First-principles data

[r2SCAN+rVV10] In₂MgS₄ (I4̄2m), at 300 K: median mean free path of heat carriers = 73 nm, median group velocity vg of the heat carriers = 2.2 km s⁻¹, median heat-carrier lifetime = 26 ps
[r2SCAN meta-GGA] chalcopyrite As₂BeSn, 119Sn Mössbauer spectrum: chemical isomer shift of tin relative to SnO₂ or CaSnO₃ = 1.80 mm/s, Sn quadrupole splitting = -0.11 mm/s, Vzz(Sn) = 1.33 ×10²¹ V/m², Sn quadrupolar asymmetry parameter ηQ = 0.00